Compound, Space group, Case, Theory, Average Mössbauer isomer shift (IS) referenced to iridium metal [mm/s]
VMn3Ir4, "Pmmm, No. 47", 193Ir Mössbauer spectroscopy, r²SCAN, 0.83
MnRhIr3, "Cm, No. 8", 193Ir Mössbauer spectroscopy, r²SCAN, 0.45
Co2Rh5Ir3, C2/m, 193Ir Mössbauer spectrum, r²SCAN, 0.64
Cr2Ru3Ir3, "Pm, No. 6", 193Ir Mössbauer spectroscopy, r²SCAN, 1.06
La2Ir5B4, "Fmmm, No. 69", 193Ir Mössbauer spectroscopy, r²SCAN, 0.26
Mg2Ir3PdSi4, P-4m2, 193Ir Mössbauer spectrum, r²SCAN, 1.02
Mg4Ir3Zn, "I4/mmm, No. 139", 193Ir Mössbauer spectroscopy, r²SCAN, -0.07
Ir3PdSn4, "P2/m, No. 10", 193Ir Mössbauer spectroscopy, r²SCAN, -0.22